Computed values

tristrontium tungstate [No. 148], C-for-O substitution, site 18f at 0.03 0.18 0.41 / r²SCAN with HSE06 band edges (remark: further charges may be stable) / E(2−/1+) - E_VBM 3.26 eV / E_CBM - E(2−/1+) 1.48 eV
silver hexafluoroantimonate [No. 206], F interstitial / r²SCAN with HSE06 band edges (remark: further charges may be stable; From another starting structure this defect rearranged the whole cell, so a lower form exists, its energies are upper limits, and its levels may be wrong) / E(1−/0) - E_VBM 1.79 eV / E_CBM - E(1−/0) 1.94 eV
distorted perovskite calcium hafnium sulfide, Hf interstitial / DD-RSH-CAM (remark: further charges may be stable) / E(3+/4+) - E_VBM 1.76 eV / E_CBM - E(3+/4+) 0.82 eV / E(2+/3+) - E_VBM 1.95 eV / E_CBM - E(2+/3+) 0.63 eV / E(1+/2+) - E_VBM 2.27 eV / E_CBM - E(1+/2+) 0.30 eV
La₂GeI₂ [No. 166], vanadium-for-La substitution / HSE06 / E(0/1+) - E_VBM 0.21 eV / E_CBM - E(0/1+) 0.49 eV / E(1−/0) - E_VBM 0.30 eV / E_CBM - E(1−/0) 0.40 eV
Cd₃BeS₄ [No. 121], Cl-for-S substitution / HSE06 / E(0/1+) - E_VBM 2.67 eV / E_CBM - E(0/1+) 0.04 eV
Ruddlesden-Popper Ca₃Ti₂O₇, Li-for-Ca substitution, site 8b at 0.19 0.24 0.08 / r²SCAN with HSE06 band edges / E(1−/1+) - E_VBM 0.99 eV / E_CBM - E(1−/1+) 3.07 eV
low quartz (silica), complex of a C-for-Si substitution and a N-for-O substitution / HSE06 (remark: the host may rearrange around C_Si–N_O(+1)) / E(0/1+) - E_VBM 2.15 eV / E_CBM - E(0/1+) 5.63 eV
ordered ZnTe₀.₈S₀.₂ [No. 44], N-for-S substitution / r²SCAN+rVV10 with HSE06 band edges / E(1−/0) - E_VBM 0.05 eV / E_CBM - E(1−/0) 1.92 eV
ordered Mg₀.₅Zn₀.₅O [No. 26], Al-for-Zn substitution / r²SCAN with HSE06 band edges (remark: further charges may be stable) / E(0/1+) - E_VBM 3.77 eV / E_CBM - E(0/1+) 0.08 eV
Hf₃₃.₃₃O₆₆.₆₇ glass, Ru-for-Hf substitution, mean over sites / HSE06 (remark: this method failed its lab check; a learned potential made the glass) / E(2−/1−) - E_VBM 3.47 eV / E_CBM - E(2−/1−) 2.14 eV
spinel Sn3N4 [Fd-3m], O on N's site / HSE06 / E(0/1+) - E_VBM 1.64 eV / E_CBM - E(0/1+) 0.00 eV
Ag2O3 [Fdd2], N on O's site, site 16b at 0.02 0.33 0.12 / HSE06 / E(0/1+) - E_VBM 0.76 eV / E_CBM - E(0/1+) 0.99 eV